Crystal & Symmetry & Method & Remark & Result \\
\hline
stishovite (SiO2) & P42/mnm & CHGNet 0.3.0 (machine-learned potential) & - & conventional cell volume (Z = 2) 48.23 Å³ \\
wurtzite GaN & P6$_{3}$mc & r²SCAN & - & unit cell volume (4 atoms) 45.48 Å³ \\
Sc$_{3}$AgIn$_{2}$ & P4/mmm & r²SCAN & - & unit cell volume 129.6 Å³; number of formula units Z 1 \\
rock salt HfN & Fm$\bar{3}$m & MS2 & - & unit cell volume 91.66 Å³; number of atoms in the cell 8; volume per atom 11.46 Å³ \\
Ga$_{2}$NP & R3m & BEEF-vdW & - & cell volume V (hexagonal axes, Z = 6) 391.2 Å³ \\
CaAuAl & P-62m & r2SCAN+SOC & - & conventional cell volume (Z = 3) 189.9 Å³; volume per atom 21.10 Å³ \\
RbMg4Bi3 & P4/mmm & HSE & - & volume of the unit cell 263.5 Å³; number of atoms in the cell 8 \\
zinc-blende AlAs & F-43m & GGA-PBE & - & conventional cell volume (8 atoms) 188.7 Å³ \\
Zn$_{3}$P$_{2}$ & Pn$\bar{3}$m & PET-MAD-S 1.6 (machine-learned potential) & - & cell volume V 179.7 Å³; number of atoms in the cell 10; volume per atom 17.97 Å³ \\
TaBe2 & Fd-3m & PET-OMat-S (machine-learned potential) & - & cell volume (24 atoms) 277.0 Å³ \\
Sr$_{7}$PdRh$_{8}$Te$_{8}$O$_{48}$ & C2 & r²SCAN & - & unit cell volume 1983 Å³; number of formula units Z 2; volume per atom 13.77 Å³ \\
ScPd$_{4}$ZnGa$_{2}$ & Immm & MACE-MPA-0 (machine-learned potential) & doubtful: it relaxed to a cell whose proportions differ from the given one's by over 8% & unit-cell volume 495.1 Å³; number of formula units Z 4 \\
Cd$_{5}$S$_{3}$Se$_{2}$ & R3m & PBEsol+D3 & - & unit cell volume (hexagonal axes) 771.1 Å³; number of atoms in the cell 30 \\
YSc$_{2}$InN & P4/mmm & OFR2 & - & unit cell volume 94.63 Å³; number of atoms in the cell 5; volume per atom 18.93 Å³ \\
CaAu2ZrSe4 & I-4m2 & PET-OMAD-S (machine-learned potential) & - & volume of the conventional unit cell (Z = 2) 366.2 Å³; volume per atom 22.89 Å³ \\
TaW$_{7}$ & Im$\bar{3}$m & PET-OMAD-S (machine-learned potential) & - & unit-cell volume 254.5 Å³; number of atoms in the cell 16 \\
Cu$_{2}$PbSnS$_{5}$ & P3m1 & DFT-LDA & - & volume of the unit cell 162.7 Å³; number of formula units Z 1 \\
MnFe4F15 & C2 & r2SCAN+U & - & unit cell volume (80 atoms) 1008 Å³; volume per atom 12.60 Å³ \\
PtNiGa & P6$_{3}$/mmc & GGA-PBEsol & - & unit-cell volume (Z = 2) 78.05 Å³ \\
NiTeO$_{3}$ & R$\bar{3}$ & r2SCAN+U & - & unit cell volume (hexagonal axes) 455.7 Å³; number of atoms in the cell 30 \\
Nb$_{2}$Ni$_{2}$In & P4/mbm & r²SCAN & - & unit-cell volume (Z = 2) 154.4 Å³ \\
Ti$_{4}$C$_{3}$N & Cmmm & r2SCAN+SOC & - & cell volume V 159.2 Å³; number of atoms in the cell 16 \\
LaPdSn$_{4}$ & Cmcm & PET-OMAD-S (machine-learned potential) & - & unit-cell volume 593.2 Å³; number of atoms in the cell 24 \\
MgNi3N & Pm-3m & r²SCAN & - & volume of the conventional unit cell (Z = 1) 53.90 Å³; volume per atom 10.78 Å³ \\
ScNbCS & R3m & GGA-PBEsol & - & conventional cell volume (hexagonal axes) 166.7 Å³; number of formula units Z 3 \\
Fe$_{5}$Pt$_{4}$ & I4/mmm & r²SCAN & - & unit cell volume (18 atoms) 248.2 Å³ \\
RaAlSi$_{5}$O$_{2}$N$_{7}$ & P1 & r²SCAN & - & conventional cell volume (16 atoms) 196.6 Å³; volume per atom 12.29 Å³ \\
Na$_{2}$ZnGaF$_{8}$ & Cmmm & r²SCAN & - & unit-cell volume (Z = 2) 299.5 Å³; volume per atom 12.48 Å³ \\
Co$_{3}$CuAl$_{3}$ & R3m & r²SCAN & - & unit-cell volume (hexagonal axes, 21 atoms) 266.2 Å³ \\
H$_{4}$KPo$_{4}$Rb$_{3}$ & Imm2 & GGA-PBEsol & - & conventional cell volume 766.2 Å³; number of formula units Z 2; volume per atom 31.93 Å³ \\
Ba2ZnSb2 & Ibam & r2SCAN+rVV10 & - & volume of the conventional unit cell 710.0 Å³; number of formula units Z 4; volume per atom 35.50 Å³ \\
MgTiZnGa & Pmmm & rMS-RPBEl & - & unit cell volume (Z = 1) 65.83 Å³ \\